Simulation summary

| compound | space group | case | functional | remark | result |
|---|---|---|---|---|---|
| Ti₂SnGeO₈ | Cmmm, No. 65 | - | DFT-HSE06 | - | calculated band gap 3.1 eV |
| Li₃CuTe₂ | Ibam, No. 72 | - | r2SCAN shifted to the HSE06 gap | - | lowest photon energy with direct absorption coefficient α_dir ≥ 1 μm⁻¹ 2.93 eV; calculated absorption edge offset above Eg 0.28 eV; lowest photon energy with direct absorption coefficient α_dir ≥ 10 μm⁻¹ 3.19 eV; absorption coefficient at 589 nm from direct transitions 0.00 per μm; ideal solar conversion efficiency of a 0.5 micron thick PV cell without phonon-assisted absorption 4.9 % |
| Ca₃Cd₂As₄ | C2/m, No. 12 | - | r2SCAN+SOC | doubtful: it includes the strain energy of another functional's geometry | E_f -1.0 eV/atom |
| ZrSn₂S₃Se₃ | P3m1, No. 156 | under biaxial strain of -0.5% in the (0001) plane | PET-OMat-S+D3(BJ) (machine-learned potential) | - | lowest q = 0 optical phonon frequency ν_opt (minus sign if imaginary) 20.22 cm⁻¹ |
| RbPbIF₂ | Cmcm, No. 63 | - | DFT-r2SCAN | - | principal EFG component Vzz at the I site -1.46 ×10²¹ V/m²; electric field gradient asymmetry η at the iodine nucleus 0.93; I quadrupolar coupling constant CQ (absolute value) 24.3 MHz; I NQR frequency ν_NQR (highest line) 6.50 MHz; principal EFG component Vzz at the F site 5.11 ×10²¹ V/m²; electric field gradient asymmetry η at the fluorine nucleus 0.59 |
| AgSiTeO₆ | C2/c, No. 15 | - | DFT-r2SCAN | - | calculated direct band gap 0.79 eV; calculated fundamental gap including spin–orbit effects 0.72 eV |
| NH₄CmP₄O₁₂ | C2/c, No. 15 | - | DFT-r2SCAN | - | volume 11 Å3/atom |
| LaAlTe₂ | Pm, No. 6 | electron transport | r2SCAN + SOC | The undoped crystal's own electrons and holes change the coefficient by 10 μV/K or more up to 10¹⁸ per cm³ at 600 K and up to 10¹⁹ at 900 K, and the second set's often at heavier doping and lower temperature too. Those values, of which some even have their sign reversed, hang on the gap, and on giving electrons and holes the same relaxation time. r2SCAN usually makes a gap too narrow. HSE06 gives these bands a gap of 0.56 eV | (S²σ/τ)_max at T = 300 K 12 ×10¹⁰ W/(m K² s); (S²σ/τ)_max at T = 600 K 37 ×10¹⁰ W/(m K² s); (S²σ/τ)_max at T = 900 K 61 ×10¹⁰ W/(m K² s) |